rock-salt HfN (Fm-3m): theory against experiment

### Entropy at 300 K
| source | value | notes |
|---|---|---|
| experiment | 45.2 J/(mol K) | standard entropy, cubic, 298 K |
| experiment | 45 J/(mol K) | standard entropy, 298 K |
| experiment | 45.66 J/(mol K) | standard entropy, 298 K |
| DFT (PBEsol) | 44.14 J/(K mol HfN) | calculated |
| DFT (PBE) | 46.14 J/(K mol HfN) | calculated |
| r2SCAN meta-GGA | 45.76 J/(K mol HfN) | calculated |
| PET-OMAD-S (machine-learned potential) | 44.52 J/(K mol HfN) | calculated |

### Resistivity at 300 K
| source | value | notes |
|---|---|---|
| experiment | 33 μΩ cm | cubic, 298 K |
| experiment | 32 μΩ cm | 300 K |
| PBEsol + spin-orbit coupling | 11 μΩ cm | calculated |
| r2SCAN meta-GGA | 15.83 μΩ cm | calculated |
| DFT (PBEsol) | 11 μΩ cm | calculated |
| the Boltzmann equation for a metal (on r2SCAN's electron-phonon coupling, with PBEsol's spin-orbit correction) | 16.33 μΩ cm | calculated |

### Heat capacity at 300 K
| source | value | notes |
|---|---|---|
| experiment | 40.4 J/(mol K) | heat capacity |
| experiment | 39.4 J/(mol K) | heat capacity, 298.15 K |
| DFT (PBEsol) | 40.02 J/(K mol HfN) | calculated |
| DFT (PBE) | 40.9 J/(K mol HfN) | calculated |
| PET-OMAD-S (machine-learned potential) | 39.4 J/(K mol HfN) | calculated |
| r2SCAN, quasi-harmonic to first order, at constant pressure, with the electrons' part, if any | 41 J/(K mol HfN) | calculated |
| r2SCAN meta-GGA | 40.54 J/(K mol HfN) | calculated |